First-principles data

With r2SCAN, we obtain for As3 Ga7 Sb4 [#146] a unit cell volume (hexagonal axes) of 1097 Å³, a number of atoms in the cell of 42 and a volume per atom of 26.11 Å³.